DFT results

PET-OMat-S (machine-learned potential) run on BaAg2S2 in I41/amd, tetragonal finished: cell volume = 552.8 Å³, number of formula units Z = 4
DFT-PBEsol run on Fe3PtPd4 in Pmmm, orthorhombic finished: unit cell volume = 109.3 Å³, number of atoms in the cell = 8
DFT-PBEsol run on Pd3Pt2Ni3 in R3m, rhombohedral finished: cell volume V (hexagonal axes, 24 atoms) = 320.2 Å³, volume per atom = 13.34 Å³
DFT (r2SCAN) run on Sr2Zr2N5 in P4/mmm, tetragonal finished: cell volume = 147.9 Å³, number of atoms in the cell = 9